Simulation summary

Within r²SCAN+rVV10, cubic Sc-Zr-Ru-Pt compound ScZrRuPt in F-43m is found to have a volume of the conventional unit cell of 277.0 Å³ and a number of formula units Z of 4.